Simulation summary

At the HSE06+BSE level, monoclinic C8H18N2O4 (C2/m) shows a binding energy Eb of the lowest-energy direct exciton of 3.686 eV, an excitation energy of the lowest-lying bright excitonic state of 5.646 eV and a BSE refractive index at 589 nm of 1.598.